DFT results

compound, space group, theory, remark, Li2S–K2S mixing energy (Fm-3m endmembers as reference) [meV atom⁻¹]
KLiS, F-43m, vdW-DF2, doubtful: the cell and its end members may not have kept one structure, 231.6